{"compound": "rhombohedral Rb₂BaCr₂O₈", "space_group": "R-3m", "system": "neutral missing Cr atom, Cr-rich growth conditions", "method": "r²SCAN", "unrelaxed formation energy [eV]": 16.65}